With r²SCAN, we obtain for ReRh₂Ir [P6₃/mmc, no. 194] a unit cell volume of 112.3 Å³ and a number of formula units Z of 2.
Calculations on cubic PbTiO3 [Pm-3m] with PET-MAD-S 1.6+D3(BJ) (machine-learned potential) yield a unit cell volume (Z = 1) of 60.28 Å³.
With GGA-PBE, we obtain for VTi₂GeSi₅ [I4mm, no. 107] a conventional cell volume (Z = 2) of 255.0 Å³.
Calculations on ZrNbMo₂N₄ [Pmm2, no. 25] with GGA-PBEsol yield a unit-cell volume (Z = 1) of 83.00 Å³ and a volume per atom of 10.37 Å³.
Calculations on Sn3GeS2Se6 [P3m1] with rVV10 yield a unit cell volume of 304.0 Å³ and a number of formula units Z of 1.
With GGA-PBEsol, we obtain for AgBGe₄N₄ [P4̄3m, no. 215] a unit cell volume (Z = 1) of 297.7 Å³.
Calculations on Li3CuCl6 [Cmc21] with r²SCAN yield a cell volume V of 941.2 Å³ and a number of formula units Z of 4.
Calculations on GaAl₃P₃N [Amm2, no. 38] with r2SCAN+SOC yield a volume of the unit cell (16 atoms) of 285.2 Å³.